Simulation summary

Compound & Space group & System & Theory & Result \\
\hline
P1 S4 Sm1 & I4$_1$/acd, tetragonal & at 600 K & r2SCAN & cubic-to-harmonic force ratio in percent at classical thermal displacements 23; four-phonon percentage of the total scattering rate of heat-carrying phonons 12; percentage of lattice thermal conductivity from wave-like tunnelling 26 \\
Ca1 La2 Te4 & P2/m, monoclinic & at 600 K & r2SCAN+rVV10 & cubic-to-harmonic force ratio in percent at classical thermal displacements 28; four-phonon percentage of the total scattering rate of heat-carrying phonons 13; percentage of lattice thermal conductivity from wave-like tunnelling 9 \\
Au1 Ga1 Te4 Zn2 & I$\bar{4}$2m, tetragonal & at 300 K & r2SCAN+rVV10 & cubic-to-harmonic force ratio in percent at classical thermal displacements 22; four-phonon percentage of the total scattering rate of heat-carrying phonons 28; percentage of lattice thermal conductivity from wave-like tunnelling 6 \\
Mg2 N3 Ta1 & Cmc2$_1$, orthorhombic & at 300 K & r2SCAN & cubic-to-harmonic force ratio in percent at classical thermal displacements 14; four-phonon percentage of the total scattering rate of heat-carrying phonons 2; percentage of lattice thermal conductivity from wave-like tunnelling 0.00 \\
Ag2 Be1 S4 Si1 & I$\bar{4}$, tetragonal & at 300 K & r2SCAN & cubic-to-harmonic force ratio in percent at classical thermal displacements 19; four-phonon percentage of the total scattering rate of heat-carrying phonons 30; percentage of lattice thermal conductivity from wave-like tunnelling 14 \\
F1 O4 Rh1 S1 & P$\bar{1}$, triclinic & at 600 K & r2SCAN & cubic-to-harmonic force ratio in percent at classical thermal displacements 19; four-phonon percentage of the total scattering rate of heat-carrying phonons 31; percentage of lattice thermal conductivity from wave-like tunnelling 16 \\
Cu4PtO5 & P2/m & at 300 K & r2SCAN & cubic-to-harmonic force ratio in percent at classical thermal displacements 16; four-phonon percentage of the total scattering rate of heat-carrying phonons 8 \\
MgBeSn2P4 & I-4 & at 600 K & r2SCAN & cubic-to-harmonic force ratio in percent at classical thermal displacements 24; four-phonon percentage of the total scattering rate of heat-carrying phonons 13; percentage of lattice thermal conductivity from wave-like tunnelling 1 \\
LiNbO3-type zinc metastannate & - & at 300 K & r2SCAN & cubic-to-harmonic force ratio in percent at classical thermal displacements 15; four-phonon percentage of the total scattering rate of heat-carrying phonons 14; percentage of lattice thermal conductivity from wave-like tunnelling 5 \\
Ca1 O6 Ru1 Zr1 & P$\bar{3}$1c, trigonal & at 300 K & r2SCAN & cubic-to-harmonic force ratio in percent at classical thermal displacements 16; four-phonon percentage of the total scattering rate of heat-carrying phonons 15; percentage of lattice thermal conductivity from wave-like tunnelling 15 \\
Ba1 Fe2 Se3 & Pmc2$_1$, orthorhombic & at 300 K & r2SCAN+rVV10 & cubic-to-harmonic force ratio in percent at classical thermal displacements 21; four-phonon percentage of the total scattering rate of heat-carrying phonons 21; percentage of lattice thermal conductivity from wave-like tunnelling 27 \\
Al1 Ga2 O6 V1 & C2/c, monoclinic & at 600 K & r2SCAN+U & cubic-to-harmonic force ratio in percent at classical thermal displacements 20; four-phonon percentage of the total scattering rate of heat-carrying phonons 5; percentage of lattice thermal conductivity from wave-like tunnelling 6 \\
Co3 Mn1 Se4 & P$\bar{4}$3m, cubic & at 600 K & r2SCAN & cubic-to-harmonic force ratio in percent at classical thermal displacements 29; four-phonon percentage of the total scattering rate of heat-carrying phonons 14; percentage of lattice thermal conductivity from wave-like tunnelling 4 \\
Fe1 O6 Sb1 Sn1 & P4$_2$nm, tetragonal & at 600 K & r2SCAN+U & cubic-to-harmonic force ratio in percent at classical thermal displacements 18; four-phonon percentage of the total scattering rate of heat-carrying phonons 6; percentage of lattice thermal conductivity from wave-like tunnelling 6 \\
okayamalite (Ca$_2$SiB$_2$O$_7$) & - & at 300 K & r2SCAN & cubic-to-harmonic force ratio in percent at classical thermal displacements 12; four-phonon percentage of the total scattering rate of heat-carrying phonons 4; percentage of lattice thermal conductivity from wave-like tunnelling 7 \\
Ba3 H2 O5 Sc2 & I4/mmm, tetragonal & at 600 K & r2SCAN & cubic-to-harmonic force ratio in percent at classical thermal displacements 20; four-phonon percentage of the total scattering rate of heat-carrying phonons 17; percentage of lattice thermal conductivity from wave-like tunnelling 15 \\